Simulation summary

[r²SCAN] double perovskite IrSm2NaO6: elastic constant C46 = -4.2 GPa